r2SCAN+rVV10 predicts that C<sub>12</sub>H<sub>11</sub>Fe<sub>2</sub>NO<sub>8</sub>S<sub>2</sub> in P-1 has a unit cell volume (72 atoms) of 833.0 Å³.

r2SCAN meta-GGA gives Co<sub>5</sub>HfSc<sub>4</sub> in P4/mmm a unit cell volume of 155.6 Å³ and a number of atoms in the cell of 10.

SevenNet-0 (machine-learned potential) gives In<sub>3</sub>Sc<sub>2</sub>Te<sub>6</sub>Y in C2/m a unit cell volume (24 atoms) of 783.7 Å³.

r2SCAN+SOC predicts that SbTeTh in P4/nmm has a unit cell volume of 181.6 Å³ and a number of formula units Z of 2.

MS2 gives TiBr2 in Fm-3m a unit cell volume (Z = 4) of 299.4 Å³.

AM05 gives γ-trisilicon tetranitride in Fd-3m a unit cell volume (56 atoms) of 466.7 Å³ and a volume per atom of 8.334 Å³.

HSE06+D3 gives MoSSe<sub>3</sub>W in Pmc2<sub>1</sub> a unit cell volume of 235.4 Å³ and a number of atoms in the cell of 12.

DFT (PBEsol) predicts that AgHfZr<sub>4</sub> in P4/mmm has a unit cell volume (6 atoms) of 126.8 Å³ and a volume per atom of 21.13 Å³.